First-principles data

| Crystal | Symmetry | Functional | Result |
|---|---|---|---|
| PdCo6Ti5 | Cmmm, no. 65 | r2SCAN meta-GGA | maximum local spin magnetic moment μ_spin within a sphere 1.35 μB |
| AuCoO2 | P63/mmc, no. 194 | r2SCAN+U | calculated direct gap E_g^dir 1.57 eV; calculated band gap in the presence of spin-orbit coupling 0.59 eV; calculated direct gap E_g,dir with spin-orbit coupling included 1.46 eV |